Simulation summary

PET-OMAD-S (machine-learned potential) gives Pt3Pd2Cu (#164) a modulus of rigidity (Hill average) of 60.29 GPa, a polycrystalline Young's modulus (Hill) of 166.2 GPa, a single-crystal elastic constant C11 of 349.2 GPa, a single-crystal elastic constant C12 of 181.9 GPa, a single-crystal elastic constant C13 of 164.9 GPa and a single-crystal elastic constant C33 of 327.4 GPa.
SevenNet-l3i5 (machine-learned potential) predicts that Rh21PdPt2 (Immm) has a modulus of rigidity (Hill average) of 93.31 GPa, a polycrystalline Young's modulus (Hill) of 249.8 GPa, an isotropic Poisson ratio (VRH) of 0.338, an aggregate compressional wave velocity V_P of 5.471 km/s, a v_t (polycrystal) of 2.704 km/s and a Debye temperature from elastic constants of 371.4 K.
PBEsol predicts that scheelite-type barium molybdate(VI) (#88) has a modulus of rigidity (Hill average) of 25.22 GPa, a polycrystalline Young's modulus (Hill) of 66.77 GPa, a single-crystal elastic constant C11 of 96.88 GPa, a single-crystal elastic constant C12 of 57.09 GPa and a single-crystal elastic constant C13 of 45.18 GPa.
PET-MAD-S 1.6 (machine-learned potential) gives CdHg3Se3Te (#160) a modulus of rigidity (Hill average) of 11.86 GPa, a polycrystalline Young's modulus (Hill) of 32.66 GPa, a single-crystal elastic constant C11 of 63.29 GPa, a single-crystal elastic constant C12 of 32.69 GPa, a single-crystal elastic constant C13 of 34.61 GPa and a single-crystal elastic constant C33 of 65.63 GPa.
LDA predicts that AsSeI (#11) has a modulus of rigidity (Hill average) of 10.95 GPa, a polycrystalline Young's modulus (Hill) of 28.44 GPa and an isotropic Poisson ratio (VRH) of 0.299.
PET-OMat-S (machine-learned potential) predicts that Zr4PdLi (P4/mmm) has a modulus of rigidity (Hill average) of 33.76 GPa, a polycrystalline Young's modulus (Hill) of 86.15 GPa, a single-crystal elastic constant C11 of 115.4 GPa, a single-crystal elastic constant C12 of 37.74 GPa, a single-crystal elastic constant C13 of 52.08 GPa and a single-crystal elastic constant C33 of 71.61 GPa.
EAM (force field) gives FeCo4Pd (#191) a modulus of rigidity (Hill average) of 49.62 GPa, a polycrystalline Young's modulus (Hill) of 135.9 GPa, a single-crystal elastic constant C11 of 281.4 GPa, a single-crystal elastic constant C12 of 150.7 GPa, a single-crystal elastic constant C13 of 92.68 GPa and a single-crystal elastic constant C33 of 327.8 GPa.
PET-OMat-S (machine-learned potential) predicts that MoPd3 (#194) has a modulus of rigidity (Hill average) of 77.20 GPa, a polycrystalline Young's modulus (Hill) of 206.6 GPa, a single-crystal elastic constant C11 of 324.5 GPa, a single-crystal elastic constant C12 of 162.8 GPa, a single-crystal elastic constant C13 of 144.4 GPa and a single-crystal elastic constant C33 of 360.1 GPa.
PET-OMAD-S (machine-learned potential) predicts that Zr2Ta2Rh (#139) has a modulus of rigidity (Hill average) of 45.47 GPa, a polycrystalline Young's modulus (Hill) of 123.7 GPa, a single-crystal elastic constant C11 of 197.2 GPa, a single-crystal elastic constant C12 of 129.1 GPa, a single-crystal elastic constant C13 of 117.9 GPa and a single-crystal elastic constant C33 of 206.2 GPa.
CHGNet 0.3.0 (machine-learned potential) predicts that LaNi7O12 (#204) has a modulus of rigidity (Hill average) of 28.64 GPa, a polycrystalline Young's modulus (Hill) of 80.59 GPa, a single-crystal elastic constant C11 of 195.4 GPa, a single-crystal elastic constant C12 of 119.4 GPa, a single-crystal elastic constant C44 of 23.66 GPa and an isotropic Poisson ratio (VRH) of 0.407.
MACE-MPA-0+D3(BJ) (machine-learned potential) predicts that AgBGeSe4 (#82) has a modulus of rigidity (Hill average) of 14.01 GPa, a polycrystalline Young's modulus (Hill) of 38.19 GPa, a single-crystal elastic constant C11 of 62.04 GPa, a single-crystal elastic constant C12 of 32.09 GPa, a single-crystal elastic constant C13 of 43.62 GPa and a single-crystal elastic constant C33 of 54.83 GPa.
SevenNet-l3i5 (machine-learned potential) predicts that TiIn7 (#225) has a modulus of rigidity (Hill average) of 5.36 GPa, a polycrystalline Young's modulus (Hill) of 15.48 GPa, a single-crystal elastic constant C11 of 52.79 GPa, a single-crystal elastic constant C12 of 44.65 GPa, a single-crystal elastic constant C44 of 6.44 GPa and an isotropic Poisson ratio (VRH) of 0.446.
PBEsol predicts that double perovskite Ba2ScNbO6 (#225) has a modulus of rigidity (Hill average) of 98.72 GPa, a polycrystalline Young's modulus (Hill) of 245.8 GPa, a single-crystal elastic constant C11 of 299.5 GPa, a single-crystal elastic constant C12 of 90.99 GPa and a single-crystal elastic constant C44 of 95.19 GPa.
MACE-MPA-0 (machine-learned potential) predicts that LaN2 (#139) (remark: doubtful: the cell is unstable against strain in DFT) has a modulus of rigidity (Hill average) of 43.52 GPa, a polycrystalline Young's modulus (Hill) of 114.7 GPa, a single-crystal elastic constant C11 of 151.8 GPa, a single-crystal elastic constant C12 of 63.45 GPa, a single-crystal elastic constant C13 of 65.66 GPa and a single-crystal elastic constant C33 of 290.6 GPa.
PET-MAD-S 1.6 (machine-learned potential) predicts that Zr3TiHf2Ge4 (Amm2) has a modulus of rigidity (Hill average) of 68.35 GPa, a polycrystalline Young's modulus (Hill) of 170.3 GPa, an isotropic Poisson ratio (VRH) of 0.246, an aggregate compressional wave velocity V_P of 4.858 km/s, a v_t (polycrystal) of 2.821 km/s and a Debye temperature from elastic constants of 350.9 K.
PET-OMat-S (machine-learned potential) predicts that Pb2CdSnTe4 (#166) has a modulus of rigidity (Hill average) of 12.53 GPa, a polycrystalline Young's modulus (Hill) of 33.93 GPa, a single-crystal elastic constant C11 of 52.65 GPa, a single-crystal elastic constant C12 of 31.89 GPa, a single-crystal elastic constant C13 of 30.88 GPa and a single-crystal elastic constant C33 of 55.12 GPa.
PBEsol predicts that MgCd2S3 (I-4m2) has a modulus of rigidity (Hill average) of 17.55 GPa, a polycrystalline Young's modulus (Hill) of 48.00 GPa, a single-crystal elastic constant C11 of 90.71 GPa, a single-crystal elastic constant C12 of 38.10 GPa and a single-crystal elastic constant C13 of 53.78 GPa.
MACE-MPA-0 (machine-learned potential) gives Cu2HgSc2S5 (#8) a modulus of rigidity (Hill average) of 12.83 GPa, a polycrystalline Young's modulus (Hill) of 35.82 GPa, an isotropic Poisson ratio (VRH) of 0.395, an aggregate compressional wave velocity V_P of 4.173 km/s, a v_t (polycrystal) of 1.736 km/s and a Debye temperature from elastic constants of 207.0 K.
PET-OMAD-S (machine-learned potential) predicts that Pb5CdSeTe5 (#156) has a modulus of rigidity (Hill average) of 15.43 GPa, a polycrystalline Young's modulus (Hill) of 41.34 GPa, a single-crystal elastic constant C11 of 58.61 GPa, a single-crystal elastic constant C12 of 33.50 GPa, a single-crystal elastic constant C13 of 36.24 GPa and a single-crystal elastic constant C33 of 56.63 GPa.
PET-OMat-S (machine-learned potential) gives Mn6PtPd (#225) a modulus of rigidity (Hill average) of 91.15 GPa, a polycrystalline Young's modulus (Hill) of 181.6 GPa, a single-crystal elastic constant C11 of 122.8 GPa, a single-crystal elastic constant C12 of 28.74 GPa, a single-crystal elastic constant C44 of 141.7 GPa and an isotropic Poisson ratio (VRH) of -0.004.
PBEsol predicts that Ca4HgO5 (#87) has a modulus of rigidity (Hill average) of 60.25 GPa, a polycrystalline Young's modulus (Hill) of 154.2 GPa, a single-crystal elastic constant C11 of 188.5 GPa, a single-crystal elastic constant C12 of 85.62 GPa and a single-crystal elastic constant C13 of 72.81 GPa.
SevenNet-l3i5 (machine-learned potential) predicts that Ti2Co3Ga (R-3m) has a modulus of rigidity (Hill average) of 59.48 GPa, a polycrystalline Young's modulus (Hill) of 160.4 GPa, a single-crystal elastic constant C11 of 280.1 GPa, a single-crystal elastic constant C12 of 128.0 GPa, a single-crystal elastic constant C13 of 126.9 GPa and a single-crystal elastic constant C33 of 264.0 GPa.
EAM (force field) predicts that PtPd2Cu (P4/mmm) has a modulus of rigidity (Hill average) of 62.29 GPa, a polycrystalline Young's modulus (Hill) of 170.4 GPa, a single-crystal elastic constant C11 of 264.8 GPa, a single-crystal elastic constant C12 of 191.9 GPa, a single-crystal elastic constant C13 of 189.8 GPa and a single-crystal elastic constant C33 of 260.6 GPa.
SevenNet-0 (machine-learned potential) gives K3YLu2Te6 (#12) a modulus of rigidity (Hill average) of 12.67 GPa, a polycrystalline Young's modulus (Hill) of 32.38 GPa, a largest normal-mode wavenumber at the simulation cell's Brillouin-zone center of 140.0 cm^-1, a mixing energy relative to KLuTe2 and KYTe2 in the R-3m structure of 0.033 meV atom⁻¹, an isotropic Poisson ratio (VRH) of 0.278 and an aggregate compressional wave velocity V_P of 2.825 km/s.
SevenNet-0 (machine-learned potential) gives Al2SSe2 (#8) a modulus of rigidity (Hill average) of 18.21 GPa, a polycrystalline Young's modulus (Hill) of 44.53 GPa, an isotropic Poisson ratio (VRH) of 0.223, an aggregate compressional wave velocity V_P of 3.942 km/s, a v_t (polycrystal) of 2.354 km/s and a Debye temperature from elastic constants of 266.5 K.
r2SCAN predicts that KSbF4 (#5) has a modulus of rigidity (Hill average) of 9.39 GPa, a polycrystalline Young's modulus (Hill) of 24.43 GPa, an isotropic Poisson ratio (VRH) of 0.301, an aggregate compressional wave velocity V_P of 2.986 km/s and a v_t (polycrystal) of 1.593 km/s.
PBEsol gives Pt7Al (#225) a modulus of rigidity (Hill average) of 77.69 GPa, a polycrystalline Young's modulus (Hill) of 212.7 GPa, a single-crystal elastic constant C11 of 352.9 GPa, a single-crystal elastic constant C12 of 229.6 GPa, a single-crystal elastic constant C44 of 90.64 GPa and an isotropic Poisson ratio (VRH) of 0.369.
PET-OMat-S (machine-learned potential) predicts that TiMoRu3Ir3 (#99) has a modulus of rigidity (Hill average) of 147.2 GPa, a polycrystalline Young's modulus (Hill) of 373.7 GPa, a single-crystal elastic constant C11 of 404.0 GPa, a single-crystal elastic constant C12 of 206.2 GPa, a single-crystal elastic constant C13 of 203.8 GPa and a single-crystal elastic constant C33 of 396.7 GPa.
MACE-MPA-0 (machine-learned potential) gives Sc4SnC2Sb (#187) a modulus of rigidity (Hill average) of 56.44 GPa, a polycrystalline Young's modulus (Hill) of 138.9 GPa, a single-crystal elastic constant C11 of 187.5 GPa, a single-crystal elastic constant C12 of 67.09 GPa, a single-crystal elastic constant C13 of 32.73 GPa and a single-crystal elastic constant C33 of 146.1 GPa.
MACE-MPA-0 (machine-learned potential) gives ZrNi3B (#221) a modulus of rigidity (Hill average) of 29.78 GPa, a polycrystalline Young's modulus (Hill) of 84.23 GPa, a single-crystal elastic constant C11 of 304.6 GPa, a single-crystal elastic constant C12 of 93.58 GPa, a single-crystal elastic constant C44 of 7.93 GPa and an isotropic Poisson ratio (VRH) of 0.414.
PET-OMAD-S (machine-learned potential) gives NbPt (#166) a modulus of rigidity (Hill average) of 66.65 GPa, a polycrystalline Young's modulus (Hill) of 180.8 GPa, an energy per atom referenced to the Pmma structure of 307.6 meV atom⁻¹, an isotropic Poisson ratio (VRH) of 0.356, an aggregate compressional wave velocity V_P of 4.478 km/s and a v_t (polycrystal) of 2.117 km/s.
PET-MAD-S 1.6 (machine-learned potential) gives TlAlCl2F4 (#12) a modulus of rigidity (Hill average) of 25.34 GPa, a polycrystalline Young's modulus (Hill) of 60.81 GPa, an isotropic Poisson ratio (VRH) of 0.200, an aggregate compressional wave velocity V_P of 3.693 km/s, a v_t (polycrystal) of 2.261 km/s and a Debye temperature from elastic constants of 295.9 K.